First-principles data

ScCuSe2 (P-3m1) by DFT-r2SCAN -> conventional cell volume 77.22 Å³, number of formula units Z 1